{"compound": "HfNbTi2C4", "space_group": "Cm, #8", "system": "(010) facet, slab thickness = 6.3 Å", "method": "GAM", "workfunction [eV]": 3.52}
{"compound": "Pm-3m SrMnO3(100) on I4mm BaSrTi2O6(110) [perovskite (100)]", "method": "r2SCAN+rVV10 with HSE06 band edges", "valence band lineup (SrMnO3 measured from BaSrTi2O6) [eV]": 0.07, "conduction band lineup (SrMnO3 measured from BaSrTi2O6) [eV]": -1.28}
{"compound": "MgZn2Se3", "space_group": "Cc", "method": "G0W0 with spin-orbit coupling", "calculated E_gap [eV]": 3.20}
{"compound": "PbHgNpCl6", "space_group": "P-31c, #163", "method": "r2SCAN+rVV10", "nearest-neighbour bond length d(Np–Cl) [Å]": 2.62, "nearest-neighbour bond length d(Pb–Cl) [Å]": 2.89, "nearest-neighbour bond length d(Hg–Cl) [Å]": 3.37}
{"compound": "Rb2CdGeBr6", "space_group": "R-3, #148", "method": "HSE", "calculated smallest valence-to-conduction band separation at the same k-point [eV]": 2.96, "calculated band gap in the presence of spin-orbit coupling [eV]": 2.17}
{"compound": "Cs3SbS3", "space_group": "R3m, #160", "method": "r2SCAN+D4", "E_form [eV per atom]": -1.17}
{"compound": "interfacial phosphorus impurity on silicon lattice sites, ZrSi2(010) on Si(001)", "system": "incorporated dose: 1.69x10^14 at/cm2", "method": "r²SCAN", "remark": "an idealized interface; this method failed its lab check", "electron Schottky barrier height [eV]": 0.19, "SBH for holes [eV]": 0.59}
{"compound": "Ba3Au2Al7", "space_group": "R-3m, #166", "method": "r²SCAN", "DOS(EF) (with SOC) [per eV per atom]": 0.46}
{"compound": "orthorhombic CaH2", "method": "SCAN", "E_form [eV per atom]": -0.68, "experiment": "formation enthalpy = -186.2 kJ/mol (298 K)"}
{"compound": "MgMn(SeO4)2", "space_group": "I-4m2, #119", "system": "300 K", "method": "r2SCAN+U", "cubic force at classical thermal amplitudes (% of harmonic)": 16, "four-phonon scattering as a percentage of all scattering of heat-carrying phonons": 17, "wave-like tunneling share of κL in percent": 29}
{"compound": "Rb3Tl3PtO8", "space_group": "R-3m, #166", "method": "r²SCAN", "me* [m₀]": 0.54}
{"compound": "HfNi4Pt", "space_group": "F-43m, #216", "method": "r²SCAN", "ρ [g/cm^3]": 13.40, "signed distance to the hull of all other phases (positive above) [meV/atom]": -20, "cohesive energy of the solid [eV per atom]": 5.63, "density of states at the Fermi level [per eV per atom]": 0.63}
{"compound": "CoV5O12", "space_group": "P1, #1", "method": "r2SCAN+U", "remark": "without LO-TO splitting", "highest Γ-point phonon frequency [1/cm]": 938}
{"compound": "Au2SiS3", "space_group": "Cmc21", "method": "r2SCAN+rVV10", "mh* (∥ c) [m₀]": 0.42, "a-axis hole effective mass [m₀]": 0.67, "effective hole mass parallel to b [m₀]": 1.4}
{"compound": "V5RhIr4", "space_group": "P4/mmm", "method": "r2SCAN + SOC", "μ₀M_spin [T]": 0.24}
{"compound": "C4H4CaO6", "space_group": "C2/c, #15", "system": "Cl-for-O substitution, 8f site at (0.1, 0.46, 0.8)", "method": "r2SCAN+rVV10 with HSE06 band edges", "(+/0) charge transition level above the VBM [eV]": 3.65, "(+/0) charge transition level below the CBM [eV]": 2.66}
{"compound": "BaY4S6", "space_group": "Cmcm, #63", "method": "r²SCAN", "reflectance at a wavelength of 450 nm [%]": 15, "reflectance at a wavelength of 550 nm [%]": 11, "reflectance at a wavelength of 633 nm [%]": 12, "reflectance at a wavelength of 650 nm [%]": 12}
{"compound": "Dy2Mo2O7", "space_group": "I4_1/a, #88", "method": "r2SCAN+U", "G [GPa]": 94.0, "elastic modulus (E) [GPa]": 244, "Poisson's ratio (μ)": 0.30, "ρ [g/cm^3]": 7.68, "bulk modulus (K) [GPa]": 200, "universal anisotropy": 0.02}
{"compound": "RuSbTe", "space_group": "P21", "method": "r²SCAN", "nearest-neighbour bond length d(Ru–Sb) [Å]": 2.58, "nearest-neighbour bond length d(Ru–Te) [Å]": 2.59}
{"compound": "Y3AsS6", "space_group": "Cmc2_1, #36", "method": "r²SCAN", "electron density-of-states effective mass [m₀]": 4.4, "conduction band effective density of states Nc at 300 K [cm⁻³]": 2.3e+20, "CB1–CB2 separation [eV]": 0.00, "mh [m₀]": 1.2, "mh* (DOS) [m₀]": 2.3, "valence band effective density of states Nv at 300 K [cm⁻³]": 8.8e+19}
{"compound": "InZr4N3", "space_group": "P6_3/mmc, #194", "method": "r²SCAN", "magnetic moment [μ_B/atom]": 0.00}
{"compound": "NaPrTiO4", "space_group": "P4/nmm", "method": "HSE", "remark": "4f levels left out", "calculated E_gap [eV]": 4.27}
{"compound": "KLiCeSe3", "space_group": "P2_1/m, #11", "method": "r2SCAN+rVV10", "E_above_hull [meV/atom]": 47, "cohesive energy of the solid [eV per atom]": 4.17, "ρ [g/cm^3]": 4.12}
{"compound": "Sc2HfP", "space_group": "Cmcm, #63", "method": "r²SCAN", "Fermi-level DOS projected onto Sc 3d orbitals (per eV per Sc atom)": 0.72, "Fermi-level DOS projected onto Hf 5d orbitals (per eV per Hf atom)": 0.79, "Fermi-level DOS projected onto P 3p orbitals (per eV per P atom)": 0.080}